formula, symmetry, case, theory, remark, result
zinc titanium fluoride (ZnTiF6), Fm-3m, +3% (001) biaxial strain, r²SCAN, -, min. optical phonon freq. at Γ (imag. as negative) 38.28 cm^-1; ε_∞ (isotropic average) 2.335; mean long-wavelength refractive index 1.528; birefringence (n_e − n_o) -0.006
CsRb3Sr2Ca2As4, Fmm2, under 1.5 GPa, r²SCAN, -, min. optical phonon freq. at Γ (imag. as negative) 36.14 cm^-1; ε_∞ (isotropic average) 5.320; mean long-wavelength refractive index 2.306
Mg-Rh-In compound MgRh2In, Fm-3m, -, SG4, -, min. optical phonon freq. at Γ (imag. as negative) 168.0 cm^-1
W2Mo2S7Se, P3m1, -0.75% biaxial strain in the (0001) plane, HSE06+D3(BJ), -, min. optical phonon freq. at Γ (imag. as negative) 24.48 cm^-1
Re-Fe-Sn compound Re2FeSn3, Cmmm, -, HSE, doubtful, min. optical phonon freq. at Γ (imag. as negative) 22.97 cm^-1
BaCu2As2, P4/nmm, -, PET-OMat-S (machine-learned potential), -, min. optical phonon freq. at Γ (imag. as negative) 44.24 cm^-1
La6As2SbBi3, C2/m, under 1.5 GPa, PET-MAD-S 1.6 (machine-learned potential), -, min. optical phonon freq. at Γ (imag. as negative) 45.65 cm^-1
ScNi4Pb, Cmmm, -, r²SCAN, -, min. optical phonon freq. at Γ (imag. as negative) -29.09 cm^-1
tantalum niobium germanide (TaNbGe), Fmmm, same cell size and shape as TaNbSi, SevenNet-l3i5 (machine-learned potential), -, min. optical phonon freq. at Γ (imag. as negative) 94.65 cm^-1
Ba-Al-Au-Ga compound BaAlAu2Ga, I-4m2, -, PET-OMat-S (machine-learned potential), -, min. optical phonon freq. at Γ (imag. as negative) 54.22 cm^-1
potassium lutetium oxide (KLuO2), R-3m, -, PBEsol+D4, -, min. optical phonon freq. at Γ (imag. as negative) 105.1 cm^-1; ε_∞ (isotropic average) 3.749; mean long-wavelength refractive index 1.936; birefringence (n_e − n_o) -0.161
hafnium zirconium oxide (HfZrO), P3m1, -, GGA-PBEsol, -, min. optical phonon freq. at Γ (imag. as negative) 101.0 cm^-1
Ta2CrCu, Fm-3m, -, HSE, -, min. optical phonon freq. at Γ (imag. as negative) 148.2 cm^-1
tausonite (SrTiO3), -, -2.4% (111) biaxial strain, GGA-PBEsol, doubtful, min. optical phonon freq. at Γ (imag. as negative) -36.73 cm^-1
ordered GaP0.8Sb0.2, I-4m2, same cell size and shape as Ga5As4Sb, MACE-MPA-0 (machine-learned potential), -, min. optical phonon freq. at Γ (imag. as negative) 57.61 cm^-1
potassium tantalum oxide (K7TaO6), R3, -, MACE-MPA-0+D3(BJ) (machine-learned potential), -, min. optical phonon freq. at Γ (imag. as negative) 28.06 cm^-1
In2B2PSb3, P3m1, -, r²SCAN, -, min. optical phonon freq. at Γ (imag. as negative) 29.48 cm^-1
Pt-Mg compound Pt5Mg, P4/mmm, same cell size and shape as Pt5Ag, HSE12, -, min. optical phonon freq. at Γ (imag. as negative) 45.51 cm^-1
Co2PdAl3, P4/mmm, -, GGA-PBEsol, -, min. optical phonon freq. at Γ (imag. as negative) 103.3 cm^-1
barium strontium lead selenide (Ba2SrPbSe4), P2/m, -, r²SCAN, -, min. optical phonon freq. at Γ (imag. as negative) 32.00 cm^-1; ε_∞ (isotropic average) 5.980; mean long-wavelength refractive index 2.445
scandium gallium aluminum nitride (ScGaAlN3), I4mm, -, GGA-PBEsol, -, min. optical phonon freq. at Γ (imag. as negative) 140.5 cm^-1
Ca2La4Sn2AsN, I4/mmm, -, r²SCAN, -, min. optical phonon freq. at Γ (imag. as negative) -36.17 cm^-1
AgAlO2, P63/mmc, +1.12% shear strain between [11-20] and [0001], GGA-PBEsol, -, min. optical phonon freq. at Γ (imag. as negative) 50.83 cm^-1; isotropic average of the lattice thermal conductivity tensor at room temperature 40.48 W/mK; in-plane (⊥ c) lattice thermal conductivity at room temperature 43.71 W/mK; κ_L along the c axis at room temperature 34.02 W/mK; mean κ_lat of the monoisotopic crystal at room temperature 40.99 W/mK
B3AlPSb3, R3m, -, PET-OMAD-S (machine-learned potential), -, min. optical phonon freq. at Γ (imag. as negative) 53.41 cm^-1